DFT results

crystal; space group; method; remark; result
Gd2NiAl3; P63/mmc, #194; PBE+U; another spin order may be lower; magnetic moment per formula unit 15.22 μB
Mn2CuAl; Pmmm, #47; PBE+rVV10L; another spin order may be lower; magnetic moment 5.38 μB per formula unit
V3PdZn8; P4/mmm, #123; optB86b-vdW; "not the ground state; doubtful"; total spin moment 0.66 μB/formula unit
Sc3MoO6; R-3, #148; r2SCAN+U; -; total magnetic moment 0.00 μB/formula unit
TaSi2N4; P63/mmc, #194; r²SCAN; -; total magnetic moment 0.00 μB per formula unit
Na3GaV2O4; R-3m, #166; r²SCAN; -; magnetic moment 0.00 μB/formula unit
Li3Ga3N4; R3m, #160; r²SCAN; -; total magnetic moment per formula unit 0.00 μB
LiAgZnSiO4; Pc; r²SCAN; -; total spin moment per formula unit 0.00 μB
Fe5CoGa2; Pbam, #55; r²SCAN; -; total magnetic moment 14.28 μB per formula unit
Al3SbTe3; Cm, #8; r2SCAN+rVV10; -; magnetic moment 0.00 μB per formula unit
TiOF2; P4/mmm, #123; vdW-DF3-opt2; -; magnetic moment 0.00 μB/formula unit
Cu4Al3; R-3, #148; r²SCAN; -; total magnetic moment per formula unit 0.00 μB
AgBiHf2O6; Pmn21, #31; r²SCAN; -; magnetic moment per formula unit 0.00 μB
La2ScPt2; P4/mbm, #127; r²SCAN; -; magnetic moment per formula unit 0.27 μB
Ni2VSb; Fm-3m, #225; r²SCAN; another spin order may be lower; total spin moment per formula unit 2.15 μB
Li2AgSb; F-43m, #216; r²SCAN; -; net magnetic moment 0.00 μB per formula unit
TiMoFe4; F-43m; r²SCAN; -; net moment per formula unit 9.44 μB
Ba12Ga3AlTe2O24; Amm2; r2SCAN+rVV10; -; magnetic moment 0.00 μB/formula unit
BaCaPb; P4/nmm; r²SCAN; -; magnetic moment 0.00 μB/formula unit
Tb2MgIr2; C2/c, #15; r²SCAN; 4f moments left out; total magnetic moment per formula unit 0.00 μB
Bi2Si4O11; P42/m; r²SCAN; -; magnetic moment per formula unit 0.00 μB
ScAl3(BO3)4; R32, #155; r2SCAN+rVV10; -; total spin moment 0.00 μB/formula unit
Co3NiCu2; P-6m2; HISS; another spin order may be lower; net moment 6.15 μB/formula unit
Fe2Ir; C2/m, #12; r²SCAN; -; net magnetic moment 6.48 μB per formula unit
CoNi5Cu10; Cmmm, #65; TM; another spin order may be lower; net magnetic moment 2.67 μB/formula unit
NiSiP; P213, #198; r²SCAN; -; total spin moment per formula unit 0.00 μB
Zr2WB6; P6/mmm, #191; r²SCAN; -; total magnetic moment 0.48 μB/formula unit
CsSc4Ir12Zn2Sn2; Cmmm, #65; r²SCAN; -; magnetic moment 0.00 μB per formula unit
LaMg3P3; P63/mmc, #194; GGA-PBEsol; -; total magnetic moment 0.00 μB per formula unit
Th2ZrS6; P-62m, #189; r²SCAN; -; total magnetic moment 0.00 μB/formula unit
Ta3O4N; P63/m, #176; r²SCAN; -; magnetic moment per formula unit 0.00 μB
Sn2GeO4; P42/mbc, #135; r2SCAN+rVV10; -; magnetic moment per formula unit 0.00 μB